RbKO2 in Aem2, 1 + 1 superlattice
functional: r2SCAN meta-GGA
onset of strong absorption (10 per μm): 3.664 eV
reflectance at 589 nm: 6.528 %
refractive index at 589 nm: 1.686
extinction coefficient at 589 nm: 0.000
refractive index at 193 nm: 1.844
extinction coefficient at 193 nm: 0.241

KBaHgSb in P-43m
functional: HSE06 hybrid DFT
onset of strong absorption (10 per μm): 1.556 eV
reflectance at 589 nm: 49.52 %
refractive index at 589 nm: 4.152
refractive index at 193 nm: 1.440
extinction coefficient at 193 nm: 1.837

LaBiAl2O6 in P-3m1
functional: GW (G0W0 from r2SCAN)
onset of strong absorption (10 per μm): 5.197 eV
reflectance at 589 nm: 13.01 %
refractive index at 589 nm: 2.128
extinction coefficient at 589 nm: 0.000
refractive index at 193 nm: 2.543
extinction coefficient at 193 nm: 0.847

ScWN3 in Pmc21
functional: r2SCAN meta-GGA
onset of strong absorption (10 per μm): 2.680 eV
reflectance at 589 nm: 31.75 %
refractive index at 589 nm: 3.581
extinction coefficient at 589 nm: 0.021
refractive index at 193 nm: 2.100
extinction coefficient at 193 nm: 2.075

Pb2H3Cl in P-3m1
functional: r2SCAN meta-GGA
onset of strong absorption (10 per μm): 2.199 eV
reflectance at 589 nm: 36.80 %
refractive index at 589 nm: 4.079
extinction coefficient at 589 nm: 0.132
refractive index at 193 nm: 1.216
extinction coefficient at 193 nm: 2.212